[DFT (PBEsol)] As3B4InP2 (Imm2): volume of the conventional unit cell (Z = 2) = 294.2 Å³, volume per atom = 14.71 Å³
[r2SCAN meta-GGA] Al3Zn4 (C2/m): volume of the conventional unit cell (14 atoms) = 221.6 Å³
[r2SCAN meta-GGA] S2SeY2 (Immm): volume of the conventional unit cell (Z = 2) = 276.7 Å³
[PET-OMat-S (machine-learned potential)] Ag3AlLa2 (Fmmm): volume of the conventional unit cell (48 atoms) = 1176 Å³
[CHGNet 0.3.0 (machine-learned potential)] ErV2Ga4 (I4/mmm): volume of the conventional unit cell (14 atoms) = 227.3 Å³
[BLYP] Ba2Se6TiZr (Fm-3m): volume of the conventional unit cell = 1169 Å³, number of formula units Z = 4
[SevenNet-l3i5 (machine-learned potential)] Fe6GeIn (P4/mmm): volume of the conventional unit cell = 104.6 Å³, number of atoms in the cell = 8
[r2SCAN meta-GGA] Nb7Ti (I4/mmm): volume of the conventional unit cell (16 atoms) = 286.3 Å³
[DFT (PBE)] B2HoNi7Tb2 (P6_3/mmc): volume of the conventional unit cell (Z = 2) = 318.5 Å³
[GFN1-xTB (tight binding)] SiSn (Imm2): volume of the conventional unit cell = 229.1 Å³, number of formula units Z = 4, volume per atom = 28.64 Å³
[r2SCAN+SOC] LaNi3ZnAl (P2/m): volume of the conventional unit cell (6 atoms) = 93.12 Å³
[r2SCAN+rVV10] LiRhSe2 (P-3m1): volume of the conventional unit cell = 71.11 Å³, number of atoms in the cell = 4, volume per atom = 17.78 Å³
[r2SCAN meta-GGA] C3Mo2Ta2 (C2/m): volume of the conventional unit cell = 166.8 Å³, number of atoms in the cell = 14, volume per atom = 11.92 Å³
[Tersoff (force field)] GeSi (P-3m1): volume of the conventional unit cell = 170.2 Å³, number of formula units Z = 4
[r2SCAN+SOC] GaIrRhZn (F-43m): volume of the conventional unit cell (Z = 4) = 215.8 Å³
[r2SCAN+rVV10] Mo2NbTc3 (P-3m1): volume of the conventional unit cell = 91.38 Å³, number of formula units Z = 1